Calculations on AlSbSe3 (Cmc2_1) with r2SCAN+rVV10 yield an effective hole mass parallel to a of 0.41 m0, an effective mass of holes in the c direction of 2.8 m0 and an effective mass of holes in the b direction of 6.4 m0.
With rVV10, we obtain for C15 ZrFe2 (Fd-3m) a heat of formation of -0.29 eV/atom. Experiment gives ZrFe2 (Fd-3m) a formation enthalpy of -75 kJ/mol.